r²SCAN predicts that AlVTi2N2 (space group Imm2, #44) has a unit cell volume of 140.7 Å³ and a number of atoms in the cell of 12. PET-OMat-S+D3(BJ) (machine-learned potential) predicts that Cu3Na3P2Se2S6 (space group P1, #1) has a unit cell volume of 321.1 Å³ and a number of atoms in the cell of 16. LDA predicts that AlGaInSb3 (space group P3m1, #156) has a unit cell volume of 179.6 Å³ and a number of formula units Z of 1. PBEsol gives Ga4Fe6Li (space group R-3m, #166) a unit cell volume (hexagonal axes, Z = 3) of 418.1 Å³. r2SCAN+D4 predicts that LaN (space group I-43m) has a unit cell volume of 451.7 Å³ and a number of formula units Z of 8. r2SCAN+D4 predicts that NH3Cl2 (space group R3m, #160) has a unit cell volume (hexagonal axes) of 220.0 Å³ and a number of atoms in the cell of 18. r²SCAN predicts that Be7C2N2 (space group R3m, #160) has a unit cell volume (hexagonal axes, Z = 3) of 225.1 Å³ and a volume per atom of 6.820 Å³. r²SCAN gives FeMn3 (space group Immm, #71) a unit cell volume of 100.6 Å³ and a number of formula units Z of 2.